[r2SCAN meta-GGA] monoclinic chromium vanadium sulfide (Cr2VS4) (Cm): E_hull = 45 meV/atom, cohesive energy E_c = 4.46 eV/atom, ρ = 4.06 g cm⁻³
[r2SCAN+rVV10] monoclinic C5H2Cl3N (P21/c): E_hull = 213 meV/atom, cohesive energy E_c = 4.80 eV/atom, ρ = 1.92 g cm⁻³
[r2SCAN+U+rVV10] rhombohedral potassium silver chromium chloride (KAg2CrCl6) (R3): E_hull = 51 meV/atom, ρ = 3.57 g cm⁻³
[r2SCAN meta-GGA] BaVAsO6 (P312): E_hull = 83 meV/atom, cohesive energy E_c = 5.27 eV/atom, ρ = 4.82 g cm⁻³
[r2SCAN+U] Pb2Ni(PO4)2 (P21/c): E_hull = 0.0 meV/atom, ρ = 6.34 g cm⁻³, SOC-corrected formation energy = -2.059 eV/atom
[r2SCAN+rVV10] Rb2HfBr2F4 (I4/mmm): E_hull = 61 meV/atom, cohesive energy E_c = 4.76 eV/atom, ρ = 4.17 g cm⁻³, SOC-corrected formation energy = -3.107 eV/atom
[r2SCAN meta-GGA] monoclinic cadmium scandium fluoride (CdScF5) (C2/c): E_hull = 49 meV/atom, cohesive energy E_c = 4.81 eV/atom, ρ = 3.97 g cm⁻³
[r2SCAN meta-GGA] orthorhombic yttrium copper oxide (Y2Cu2O5) (Pna21): E_hull = 31 meV/atom, cohesive energy E_c = 5.82 eV/atom, ρ = 5.42 g cm⁻³
[r2SCAN+rVV10] Cs4Ce3YSe8 (R-3m): E_hull = 4 meV/atom, cohesive energy E_c = 4.66 eV/atom, ρ = 5.07 g cm⁻³
[r2SCAN meta-GGA] K6U2Mo4O21 (P-1): E_hull = 0.0 meV/atom, cohesive energy E_c = 5.51 eV/atom, ρ = 3.94 g cm⁻³, SOC-corrected formation energy = -2.537 eV/atom
[r2SCAN meta-GGA] orthorhombic lithium superoxide (Pbca): E_hull = 97 meV/atom, cohesive energy E_c = 3.35 eV/atom, ρ = 2.29 g cm⁻³
[r2SCAN+U+rVV10] C12H20N2NiO12 (P-1): E_hull = 104 meV/atom, ρ = 1.88 g cm⁻³
[r2SCAN+U] tetragonal chromium hafnium fluoride (CrHfF6) (I4/mmm): E_hull = 34 meV/atom, ρ = 4.13 g cm⁻³, SOC-corrected formation energy = -3.537 eV/atom
[r2SCAN+rVV10] monoclinic (NO2)ClO4 (C2/c): E_hull = 123 meV/atom, cohesive energy E_c = 2.92 eV/atom, ρ = 2.39 g cm⁻³ [measured: density 2.22 g/cm³ (solid)]
[r2SCAN+rVV10] monoclinic C14H14BrNO5 (P21): E_hull = 320 meV/atom, cohesive energy E_c = 4.84 eV/atom, ρ = 1.74 g cm⁻³
[r2SCAN meta-GGA] rhombohedral silver scandium sulfide (AgScS2) (R-3m): E_hull = 29 meV/atom, cohesive energy E_c = 4.60 eV/atom, ρ = 4.63 g cm⁻³
[r2SCAN+rVV10] (H3O)Sc(H5O2)F5·2H2O (Pc): E_hull = 0.0 meV/atom, cohesive energy E_c = 3.97 eV/atom, ρ = 1.89 g cm⁻³
[r2SCAN+rVV10] monoclinic rubidium barium strontium chloride (Rb2BaSrCl6) (P21/c): E_hull = 56 meV/atom, cohesive energy E_c = 4.03 eV/atom, ρ = 2.94 g cm⁻³
[r2SCAN meta-GGA] orthorhombic yttrium nickelate: E_hull = 0.0 meV/atom, cohesive energy E_c = 5.98 eV/atom, ρ = 6.19 g cm⁻³
[r2SCAN+rVV10] triclinic C17H15NO4S (P-1): E_hull = 228 meV/atom, cohesive energy E_c = 5.07 eV/atom, ρ = 1.56 g cm⁻³
[r2SCAN+rVV10] orthorhombic strontium bismuth sulfide (SrBi2S4) (Cmcm): E_hull = 21 meV/atom, cohesive energy E_c = 3.79 eV/atom, ρ = 5.78 g cm⁻³, SOC-corrected formation energy = -0.929 eV/atom
[r2SCAN+rVV10] CsCrP2TeS6 (C2): E_hull = 47 meV/atom, cohesive energy E_c = 3.62 eV/atom, ρ = 3.10 g cm⁻³, SOC-corrected formation energy = -0.653 eV/atom
[r2SCAN+U] monoclinic Tl2MoCl2F4 (C2/m): E_hull = 0.0 meV/atom, ρ = 5.72 g cm⁻³, SOC-corrected formation energy = -2.012 eV/atom
[r2SCAN+rVV10] monoclinic sodium titanium tin chloride (Na2TiSnCl8) (P2/m): E_hull = 53 meV/atom, cohesive energy E_c = 3.53 eV/atom, ρ = 2.71 g cm⁻³, SOC-corrected formation energy = -1.763 eV/atom
[r2SCAN+rVV10] monoclinic Ba6P2NF3 (C2/m): E_hull = 88 meV/atom, cohesive energy E_c = 4.50 eV/atom, ρ = 4.77 g cm⁻³
[r2SCAN meta-GGA] hexagonal barium niobium oxide (BaNbO3) (P63/mmc): E_hull = 79 meV/atom, cohesive energy E_c = 6.44 eV/atom, ρ = 6.35 g cm⁻³
[r2SCAN meta-GGA] NaPt2S3 (P63mc): E_hull = 0.0 meV/atom, cohesive energy E_c = 4.29 eV/atom, ρ = 6.86 g cm⁻³, SOC-corrected formation energy = -0.724 eV/atom
[r2SCAN meta-GGA] marcasite-type osmium ditelluride: E_hull = 0.0 meV/atom, cohesive energy E_c = 4.37 eV/atom, ρ = 10.61 g cm⁻³, SOC-corrected formation energy = -0.127 eV/atom
[r2SCAN+U+rVV10] triclinic rubidium barium chromium chloride (RbBa2CrCl8) (P-1): E_hull = 64 meV/atom, ρ = 3.44 g cm⁻³
[r2SCAN+rVV10] rhombohedral Mg2TeI2 (R-3m): E_hull = 16 meV/atom, cohesive energy E_c = 2.94 eV/atom, ρ = 4.61 g cm⁻³, SOC-corrected formation energy = -1.114 eV/atom
[r2SCAN meta-GGA] triclinic rubidium lithium tin fluoride (RbLi2SnF8) (P-1): E_hull = 56 meV/atom, cohesive energy E_c = 3.91 eV/atom, ρ = 3.51 g cm⁻³, SOC-corrected formation energy = -2.721 eV/atom
[r2SCAN+U] tetragonal francium potassium nickel fluoride (Fr2KNiF6) (I4/mmm): E_hull = 0.0 meV/atom, ρ = 5.92 g cm⁻³, SOC-corrected formation energy = -2.628 eV/atom